Calculated properties

Compound	Symmetry	System	Functional	Mean atomic volume [Å^3/atom]
Ga3AlP2As2	P3m1	+0.8% uniaxial strain along [1-100]	DFT-PBEsol	21.5